DFT results

compound	symmetry	functional	min(E<sub>non</sub>-FM) − E<sub>FM</sub> [meV per magnetic atom]
Hg2MnF6	P-1	r2SCAN+U+rVV10	-1